According to DFT (PBEsol), Ir₂NiCo (P4/mmm) has a unit cell volume of 49.07 Å³ and a number of formula units Z of 1.
At the DFT (r2SCAN) level, CuCs₂O₃ (C2/c) shows a unit cell volume (Z = 4) of 582.2 Å³ and a volume per atom of 24.26 Å³.
According to hybrid DFT (HSE06), CuSi (Immm) has a unit cell volume (Z = 4) of 113.0 Å³ and a volume per atom of 14.13 Å³.
At the DFT (LDA) level, Au3Cu (I4/mmm) shows a unit cell volume (Z = 2) of 123.0 Å³.
According to DFT (r2SCAN), ordered Ge₀.₉Sn₀.₁ (I4̄) has a unit cell volume (20 atoms) of 478.8 Å³ and a volume per atom of 23.94 Å³.
According to PET-OMat-S (machine-learned potential), ScPtSn (F-43m) has a unit cell volume of 266.2 Å³ and a number of formula units Z of 4.
According to PET-OMat-S+D3(BJ) (machine-learned potential), fcc Ar (Fm3̄m) has a unit cell volume of 156.6 Å³ and a number of atoms in the cell of 4.
At the DFT (r2SCAN) level, Mg3Fe2H14 (P-4m2) shows a unit cell volume of 130.9 Å³ and a number of atoms in the cell of 19.
At the DFT (r2SCAN) level, AuK₂Cs₃P₂ (R3̄m) shows a unit cell volume (hexagonal axes) of 835.9 Å³ and a number of atoms in the cell of 24.
At the DFT (r2SCAN) level, NbSiSb (P4/nmm) shows a unit cell volume (6 atoms) of 109.7 Å³.
According to SevenNet-0 (machine-learned potential), VIrPd (P63/mmc) has a unit cell volume of 86.49 Å³ and a number of atoms in the cell of 6.
At the hybrid DFT (HSE06) level, La2AlGa (C2) shows a unit cell volume of 232.5 Å³, a number of atoms in the cell of 8 and a volume per atom of 29.06 Å³.
At the r2SCAN+U+rVV10 level, TiCl₂ (Cmcm) shows a unit cell volume (24 atoms) of 521.0 Å³.
At the PET-MAD-S 1.6 (machine-learned potential) level, BaSi2 (I41/amd) shows a unit cell volume of 310.6 Å³ and a number of formula units Z of 4.
At the DFT (r2SCAN) level, Zr₂GeH (I4/mcm) shows a unit cell volume of 248.2 Å³, a number of formula units Z of 4 and a volume per atom of 15.51 Å³.
According to DFT (PBEsol), Hf₄KN₅ (R3̄m) has a unit cell volume (hexagonal axes) of 381.0 Å³ and a number of atoms in the cell of 30.